Computed values

When Sn at the As position in orthorhombic Ca4As3 in Pbam, orthorhombic (Wyckoff position 4f (0, 0.5, 0.12), growth conditions most favorable for the defect) is calculated with r2SCAN+rVV10 with HSE06 band edges (remark: further charges may be stable), the formation energy for EF in the middle of the band gap is 0.38 eV.
We ran r2SCAN+rVV10 with HSE06 band edges on O on As's site in CuGa3As2Te2 in P-4m2 (in the growth that favours it most) and found that its formation energy for EF in the middle of the band gap is 2.25 eV.
We ran r2SCAN with HSE06 band edges on N at the O position in orthorhombic ZnInAlO4 in Cmcm, orthorhombic (8g position, fractional coordinates 0.24, 0.51, 0.25, growth environment where the defect forms most readily) and found that its formation energy for EF in the middle of the band gap is 2.91 eV.
When Mg at the In position in orthorhombic In2GeS4 in Pnma, orthorhombic (4c site (0.12, 0.25, 0.64), most favorable growth conditions for this defect) is calculated with r2SCAN with HSE06 band edges (remark: further charges may be stable), the formation energy for EF in the middle of the band gap is 0.38 eV.
We ran r2SCAN with HSE06 band edges on interstitial Al in T2-MgAl2C2 in P-3m1 (in the growth that favours it most) (remark: further charges may be stable) and found that its formation energy for EF in the middle of the band gap is 5.52 eV.
When a Sr self-interstitial in orthorhombic Sr2CaP2 in Ibam, orthorhombic (growth conditions giving the lowest defect formation energy) is calculated with r2SCAN+rVV10 with HSE06 band edges (remark: further charges may be stable), the formation energy for EF in the middle of the band gap is 1.67 eV.
When a Zn monovacancy in monoclinic Cd2ZnTe3 in Cc, monoclinic (growth conditions giving the lowest defect formation energy) is calculated with r2SCAN+rVV10 with HSE06 band edges, the formation energy for EF in the middle of the band gap is 0.80 eV.
We ran r2SCAN with HSE06 band edges on an In monovacancy in garnet-type Ca3In2Si3O12 (growth conditions giving the lowest defect formation energy) and found that its formation energy for EF in the middle of the band gap is 3.93 eV.
When antisite Cd on the Te sublattice in cubic ordered Mg0.25Cd0.75Te in P-43m, cubic (growth conditions giving the lowest defect formation energy) is calculated with r2SCAN+rVV10 with HSE06 band edges (remark: further charges may be stable), the formation energy for EF in the middle of the band gap is 2.33 eV.
We ran r2SCAN with HSE06 band edges on an O self-interstitial in triclinic WO3 (growth conditions giving the lowest defect formation energy) and found that its formation energy for EF in the middle of the band gap is 2.69 eV.
When an O self-interstitial in α-Li5AlO4 (growth conditions giving the lowest defect formation energy) is calculated with r2SCAN with HSE06 band edges, the formation energy for EF in the middle of the band gap is 1.98 eV.
We ran r2SCAN with HSE06 band edges on Mg on Al's site in rhombohedral LaAlO3 in R-3c (in the growth that favours it most) (remark: further charges may be stable) and found that its formation energy for EF in the middle of the band gap is -0.50 eV.
When H at an interstitial site in trigonal Mg3Sb2 in P-3m1, trigonal (growth conditions giving the lowest defect formation energy) is calculated with r2SCAN+rVV10 with HSE06 band edges, the formation energy for EF in the middle of the band gap is 1.62 eV.
We ran r2SCAN with HSE06 band edges on a S self-interstitial in monoclinic ordered AgTe0.5S1.5 in Cc, monoclinic (growth conditions giving the lowest defect formation energy) and found that its formation energy for EF in the middle of the band gap is 1.15 eV.
When Al at the Si position in monoclinic CuSi2P3 in Cc, monoclinic (4a site (0.01, 0.25, 0.5), most favorable growth conditions for the defect) is calculated with r2SCAN with HSE06 band edges, the formation energy for EF in the middle of the band gap is 0.30 eV.
When F on O's site in Ca2MgWO6 in P21/c (site 4e at 0.26 0.72 0.45, in the growth that favours it most) is calculated with r2SCAN with HSE06 band edges (remark: further charges may be stable), the formation energy for EF in the middle of the band gap is -0.64 eV.
When As at the Si position in beta-WSi2 (growth conditions giving the lowest defect formation energy) is calculated with r2SCAN with HSE06 band edges (remark: further charges may be stable), the formation energy for EF in the middle of the band gap is 1.97 eV.
When a S self-interstitial in trigonal Bi2In4S9 in P-3c1, trigonal (growth conditions giving the lowest defect formation energy) is calculated with r2SCAN with HSE06 band edges (remark: further charges may be stable), the formation energy for EF in the middle of the band gap is 0.96 eV.
We ran r2SCAN with HSE06 band edges on a Se monovacancy in cubic ordered ZnTe0.125Se0.875 in F-43m, cubic (24g position, fractional coordinates 0.5, 0.25, 0.25, growth environment where the defect forms most readily) (remark: further charges may be stable) and found that its formation energy for EF in the middle of the band gap is 1.88 eV.
We ran r2SCAN with HSE06 band edges on Ga at the Be position in β-BeO (growth conditions giving the lowest defect formation energy) and found that its formation energy for EF in the middle of the band gap is 2.12 eV.
When Sb vacancy in AuSbO3 in C2/m (in equilibrium with the phases into which the crystal would decompose) is calculated with r2SCAN with HSE06 band edges (remark: further charges may be stable; The perfect crystal gains by a distortion that a defect or a carrier set off in another calculation, so it is probably unstable at 0 K, and these numbers are for the undistorted form), the formation energy for EF in the middle of the band gap is 5.06 eV.
When a Ga monovacancy in cubic ordered Ga0.75Al0.25P in P-43m, cubic (growth conditions giving the lowest defect formation energy) is calculated with r2SCAN with HSE06 band edges, the formation energy for EF in the middle of the band gap is 3.23 eV.
We ran r2SCAN with HSE06 band edges on a S self-interstitial in monoclinic Cu2GeS3 (growth conditions giving the lowest defect formation energy) (remark: further charges may be stable) and found that its formation energy for EF in the middle of the band gap is 2.64 eV.
We ran r2SCAN with HSE06 band edges on N at the As position in rhombohedral CaGa2As2 in R-3m, rhombohedral (growth conditions giving the lowest defect formation energy) (remark: further charges may be stable) and found that its formation energy for EF in the middle of the band gap is 1.66 eV.